Computed values

Within rev-vdW-DF2, the Hf(Ta) defect in tetragonal intermetallic TiTaCo2Al4 [P4mm] (1 in 4) (remark: doubtful: it includes the strain energy of another functional's geometry) is found to have a substitution energy of -0.45 eV. Within PBEsol, Ti substituting for Sc (site 2 of 2) in Ba3Sc4O9 [R-3m] (1 in 12) is found to have a substitution energy of 1.61 eV. The Tl(Ga) defect (site 1 of 2) in monoclinic InGa3Al2As6 (indium gallium aluminum arsenide) [C2] (1 in 12) was studied in r2SCAN, where its substitution energy equals 1.15 eV. The Pt(Au) defect in orthorhombic intermetallic NbAu2 [Cmcm] (1 in 24) was studied in r2SCAN+SOC (remark: doubtful: it includes the strain energy of another functional's geometry), where its substitution energy equals -1.02 eV. The Ti(Nb) defect (next to 2 Al, 6 Mo and 6 Nb) in monoclinic intermetallic Nb6Mo5Al [C2/m] (1 in 12) was studied in SOGGA, where its substitution energy equals -0.17 eV. Within LDA, Ge substituting for Al in Cu2ZnAlSe4 [I-42m] (1 in 4) (remark: doubtful: it includes the strain energy of another functional's geometry) is found to have a substitution energy of 1.31 eV. Within HSE06, the Ga(Si) defect (site 2 of 2) in trigonal W2TiSi2C5 [P3m1] (1 in 8) is found to have a substitution energy of 0.71 eV. Within PBEsol, Au substituting for Pd (12-fold site) in PdNi2Ge2 [P1] (1 in 6) is found to have a substitution energy of 1.05 eV.